Calculated properties

Calculations on BaCu2Sn (R-3m) with r2SCAN meta-GGA yield a states at the Fermi level per eV per atom of its element (Ba 5d) of 0.60, a states at the Fermi level per eV per atom of its element (Cu 3d) of 0.068, a states at the Fermi level per eV per atom of its element (Sn 5s) of 0.032 and a states at the Fermi level per eV per atom of its element (Sn 5p) of 0.30.

With r2SCAN meta-GGA, we obtain for Mn5Ge3B (P63/mcm) a states at the Fermi level per eV per atom of its element (Mn 3d) of 0.46, a states at the Fermi level per eV per atom of its element (Ge 4s) of 0.017, a states at the Fermi level per eV per atom of its element (Ge 4p) of 0.11 and a states at the Fermi level per eV per atom of its element (B 2p) of 0.18.

Calculations on NiCmO3 (Pnma) with r²SCAN+U yield a states at the Fermi level per eV per atom of its element (Ni 3d) of 0.17, a states at the Fermi level per eV per atom of its element (Cm 6d) of 0.019, a states at the Fermi level per eV per atom of its element (Cm 5f) of 0.34 and a states at the Fermi level per eV per atom of its element (O 2p) of 0.23.

With r2SCAN meta-GGA, we obtain for Y3Pd4Si4 (Immm) a states at the Fermi level per eV per atom of its element (Y 4d) of 0.72, a states at the Fermi level per eV per atom of its element (Pd 4d) of 0.35 and a states at the Fermi level per eV per atom of its element (Si 3p) of 0.54.